Simulation summary

## K2TiHF7 (P21/m), conduction-band electrons
r2SCAN + spin-orbit coupling results
remark: The electrons are so heavy that they may hop rather than move in bands, which the calculation assumes
Seebeck coefficient at 300 K (doping 1e+18 per cm³): -896 μV/K
Seebeck coefficient at 300 K (doping 1e+19 per cm³): -698 μV/K
Seebeck coefficient at 300 K (doping 1e+20 per cm³): -499 μV/K
Seebeck coefficient at 300 K (doping 1e+21 per cm³): -300 μV/K

## RuAl2 (Fddd), free holes
r2SCAN + spin-orbit coupling results
remark: The undoped crystal's own electrons and holes change the coefficient by 10 μV/K or more up to 10¹⁸ per cm³ at 300 K, up to 10¹⁹ at 600 K and up to 10¹⁹ at 900 K, and the second set's often at heavier doping and lower temperature too. Those values hang on the gap, and on giving electrons and holes the same relaxation time. HSE06 gives these bands a gap of 0.58 eV
Seebeck coefficient at 300 K (doping 1e+18 per cm³): 253 μV/K
Seebeck coefficient at 300 K (doping 1e+19 per cm³): 141 μV/K
Seebeck coefficient at 300 K (doping 1e+20 per cm³): 39 μV/K